DFT results

With r²SCAN+rVV10, we obtain for trigonal RbKNaAs (rubidium potassium sodium arsenide) (space group P-3m1) a Rb 4p orbital occupancy per atom of 6.0, a band center ε_4p − E_VBM of occupied Rb states of -12.12 eV, a K 3p orbital occupancy per atom of 6.0, a band center ε_3p − E_VBM of occupied K states of -14.66 eV, an As 4s orbital occupancy per atom of 1.8 and a band center ε_4s − E_VBM of occupied As states of -8.58 eV.
Calculations on tetragonal CoNi2Rh intermetallic (space group I4/mmm) with DFT (r2SCAN) yield a Co 3d PDOS at EF (states/eV/Co atom) of 0.82, a Ni 3d PDOS at EF (states/eV/Ni atom) of 0.56 and a Rh 4d PDOS at EF (states/eV/Rh atom) of 0.67.
Calculations on the (001) surface of Sr2MoO4 (space group Pbca) (ending in half a plane of O over O, Sr2Mo, O, 2 O and O, from the bulk band edges) with hybrid DFT (HSE06) yield a conduction band minimum below the vacuum level of 2.57 eV.
With DFT (r2SCAN), we obtain for Ce5PaN6 (space group C2/m) a DOS at EF with SOC of 0.71 per eV per atom.
With hybrid DFT (HSE06), we obtain for Cs2CuVCl6 (space group P-3m1) a calculated Eg^dir of 1.79 eV.
With DFT (r2SCAN), we obtain for hexagonal AlB2 (aluminum boride) (space group P6/mmm) a percentage change in lattice constant a for a volume change of 1% of 0.27 and a % change in c per 1% change in cell volume of 0.47.
Calculations on a neutral Mg monovacancy in beta-MoMgO4 (space group C2/m) (4g position, fractional coordinates 0, 0.18, 0, Mg-rich chemical potential) with DFT (r2SCAN) yield a total moment difference (final − initial) of 0.0 Bohr magnetons.
With DFT (r2SCAN), we obtain for the (110) face of cubic Ta4Ni2N (tantalum nickel nitride) (space group Fd-3m) (nonmagnetic calculation) a surface energy of 3.06 J m⁻².
With DFT (r2SCAN), we obtain for Hg2Sb2O7 (space group Fd-3m) an electronic contribution to the dielectric constant of 5.01, an ε_ionic of 9.02, a refractive index n of 2.24, a birefringence δ of 0.000, a reflectance in the transparent region below the gap of 0.146 and an electronic polarisability of 19.2 Å³ per formula unit.
With r²SCAN with spin–orbit coupling, we obtain for trigonal NaSrLaF6 (sodium strontium lanthanum fluoride) (space group P3) an energy separation between the VBM and the split-off band of 0.12 eV, a valence-band spin splitting of 0.00 meV and an energy separation of the spin-split conduction bands of 1 meV.
Calculations on conduction electrons in orthorhombic Sn2PO4Cl (space group Ama2) with HSE06 with spin–orbit coupling yield a 300 K Seebeck coefficient when doped to 1e+18 carriers per cubic centimeter of -509 μV K⁻¹, a 300 K Seebeck coefficient when doped to 1e+19 carriers per cubic centimeter of -314 μV K⁻¹, a 300 K Seebeck coefficient when doped to 1e+20 carriers per cubic centimeter of -140 μV K⁻¹ and a 300 K Seebeck coefficient when doped to 1e+21 carriers per cubic centimeter of -45 μV K⁻¹.
With PBEsol+DMFT, we obtain for Ba2Ru2O7 (space group Fd-3m) (on the lattice of Ca2Ru2O7) a largest long-lived d-shell local moment in the paramagnetic state of 0.489 Bohr magnetons, a largest instantaneous d-shell magnetic moment of 1.730 Bohr magnetons and a quasiparticle mass enhancement factor m*/mb of 1.276.